First-principles data

hexagonal MgTiTaN$_3$ (space group P-6m2, No. 187) was studied in r2SCAN, where its unit-cell volume equals 120.4 Å³ and its number of atoms in the cell equals 12.
Within r2SCAN, In2AlPBi2 (space group I-4m2) is found to have a volume of the unit cell (Z = 2) of 381.3 Å³.